## CdZnO2 in Cm
DFT (r2SCAN) results
calculated minimum vertical gap between the valence and conduction bands: 0.40 eV